Calculated properties

beta-barium metaphosphate, mobile holes (h⁺) by r2SCAN + SOC (remark: The holes are so heavy that they may hop rather than move in bands, which the calculation assumes) => highest power factor over relaxation time (300 K) 9.9 ×10¹⁰ W/(m K² s), highest power factor over relaxation time (600 K) 12 ×10¹⁰ W/(m K² s), highest power factor over relaxation time (900 K) 11 ×10¹⁰ W/(m K² s)